First-principles data

Compound & Theory & Volume of the conventional unit cell [Å³] & Number of formula units Z & Volume per atom [Å³] \\
\hline
yttrium gallium garnet (YGG) & r2SCAN & 1859 & 8 & 11.62 \\